First-principles data

formula & symmetry & method & unit cell volume [Å³] & number of atoms in the cell \\
\hline
CoB & Pnma & PBE & 61.87 & 8 \\